* C8H12CuN4O6V2 [P21/c]: r2SCAN+rVV10 shifted to the HSE06 gap direct optical absorption onset E_onset at 1 μm⁻¹ 3.97 eV, calculated offset of the absorption onset above the band gap 0.85 eV, direct optical absorption onset E_onset at 10 μm⁻¹ 4.49 eV, direct contribution to the absorption coefficient at 589 nm 0.00 per μm, ideal solar cell efficiency for a 0.5 μm thick absorber with direct absorption only 0.8 %
* Bi2ZnZrO6 [R3], missing zirconium atom, at the allowed chemical potentials that minimize its formation energy: r2SCAN with HSE06 band edges (remark: further charges may be stable) formation energy in the +1 charge state with the Fermi level at the valence band maximum 2.66 eV, formation energy in the 0 charge state with the Fermi level at the valence band maximum 3.71 eV, formation energy in the -1 charge state with the Fermi level at the valence band maximum 5.15 eV, formation energy in the -4 charge state with the Fermi level at the valence band maximum 8.84 eV
* NiPd4 [R-3m]: DFT-r2SCAN spectral reflectance R(λ) at 450 nm 65 %, spectral reflectance R(λ) at 550 nm 68 %, spectral reflectance R(λ) at 633 nm 71 %, spectral reflectance R(λ) at 650 nm 72 %
* RbAg3Se2 [C2/m], (100) face, 15.0 Å thin film: DFT-HSE06 VBM depth below vacuum 4.32 eV
* Co6Ir2B [P42/m]: DFT-r2SCAN volume per atom 11.3 Å^3/atom
* SrCa3Zn2 [P4mm]: DFT-r2SCAN (ρλ)_max (worst transport axis) 18.9 ×10⁻¹⁶ Ω m²
* BiCu3Mg2O6 [R-3c], (10-10) face: DFT-r2SCAN surface energy 0.87 J/m²
* ZnPO3F [P-1]: DFT-r2SCAN bulk modulus 28 GPa